According to r2SCAN meta-GGA, Hf2GeAs (P4/mmm) has a ⟨ε2^inter⟩ (800–2500 nm) of 9.8.
According to r2SCAN meta-GGA, Nb4InGaB2 (P-6m2) has a ⟨ε2^inter⟩ (800–2500 nm) of 30.
At the r2SCAN meta-GGA level, Ti4Mn3Co (P4/mmm) shows a ⟨ε2^inter⟩ (800–2500 nm) of 36.
At the r2SCAN meta-GGA level, TiCoB (Pnma) shows a ⟨ε2^inter⟩ (800–2500 nm) of 38.
At the r2SCAN meta-GGA level, MgMoB4 (P6/mmm) shows a ⟨ε2^inter⟩ (800–2500 nm) of 36.
According to r2SCAN meta-GGA, Zr3CoAl3Sn2 (P-62m) has a ⟨ε2^inter⟩ (800–2500 nm) of 26.
According to r2SCAN meta-GGA, TaZn8 (I4/mmm) has a ⟨ε2^inter⟩ (800–2500 nm) of 33.
At the r2SCAN meta-GGA level, GdRhPt (Imma) shows a ⟨ε2^inter⟩ (800–2500 nm) of 39.